Simulation summary

Calculations on monoclinic titanium(III) oxide (Ti$_2$O$_3$) (space group No. 15) with r2SCAN+U yield a volumetric mass density of 4.40 g cm⁻³. In experiments on Ti2O3 (corundum, R-3c), the density is 4486 kg/m³ (calculated density).
With r2SCAN, we obtain for triclinic Ga$_2$GeO$_5$ (space group No. 2) a volumetric mass density of 5.74 g cm⁻³, a decomposition energy ΔE$_d$ (compound minus competing phases) of 12 meV atom⁻¹ and a cohesion energy of 4.94 eV atom⁻¹. Experimentally, Ga2GeO5 (Pnnm) has a density of 4.98 g/cm³.
Calculations on 1T-palladium disulfide with r2SCAN+D3(BJ) yield a volumetric mass density of 5.445 g cm⁻³, a mean nearest-neighbor separation of 2.392 Å, a unit-cell parameter a of 3.555 Å, a unit-cell edge length c of 4.751 Å and an avg. NN distance at the Pd site (6 neighbors) of 2.392 Å. In experiments on PdS2 (Pbca), the density is 4.91 g/cm³.
With r2SCAN+rVV10, we obtain for amorphous zirconium hafnium tantalum oxide (Zr$_{0.46}$Hf$_{0.31}$Ta$_{0.23}$O$_{2.115}$) (remark: a learned potential made the glass) a specific mass of 7.36 g cm⁻³.
Calculations on trigonal PtThS$_2$ (space group No. 156) with rev-vdW-DF2 yield a volumetric mass density of 8.99 g cm⁻³ and a decomposition energy ΔE$_d$ (compound minus competing phases) of 283 meV atom⁻¹.
With r2SCAN, we obtain for tetragonal Mo$_4$CoP (space group No. 97) a volumetric mass density of 9.480 g cm⁻³, a mean nearest-neighbor separation of 2.474 Å, a unit-cell parameter a of 5.924 Å, a unit-cell edge length c of 4.729 Å and an avg. NN distance at the Mo site (15 neighbors) of 2.872 Å.
With r2SCAN+rVV10, we obtain for tetragonal Pb$_4$MgSeS$_4$ (space group No. 87) a volumetric mass density of 6.99 g cm⁻³, a decomposition energy ΔE$_d$ (compound minus competing phases) of 49 meV atom⁻¹ and a cohesion energy of 3.75 eV atom⁻¹.
With r2SCAN+rVV10, we obtain for a-Hf-Al-O (cation ratio Hf:Al = 90:10) (remark: a learned potential made the glass) a gravimetric density of 8.974 g cm⁻³, a modulus of elasticity of 148.580 GPa, an average cation coordination of 6.261, a mean bond distance of 2.085 Å and a ΔE$_{form}$ of -3.683 eV atom⁻¹.
With r2SCAN, we obtain for cubic ordered Hf$_{0.5}$Ti$_{0.5}$Br$_3$ (space group No. 225) (remark: not the ground state) a volumetric mass density of 4.058 g cm⁻³, a mean nearest-neighbor separation of 2.601 Å, a unit-cell parameter a of 10.49 Å and an avg. NN distance at the Br site (2 neighbors) of 2.623 Å.
With r2SCAN, we obtain for TiNiSi-type TiPtGe a volumetric mass density of 11.22 g cm⁻³, a cohesion energy of 5.59 eV atom⁻¹ and a density of states at the Fermi level of 0.124 per eV per atom.
Calculations on tetragonal Ti$_5$PdIn$_4$ (space group No. 123) with r2SCAN yield a volumetric mass density of 7.29 g cm⁻³.
Calculations on trigonal SrLa (space group No. 164) with r2SCAN yield a volumetric mass density of 4.087 g cm⁻³, a mean nearest-neighbor separation of 3.827 Å, a unit-cell parameter a of 4.008 Å, a unit-cell edge length c of 13.23 Å and an avg. NN distance at the Sr site (12 neighbors) of 4.108 Å.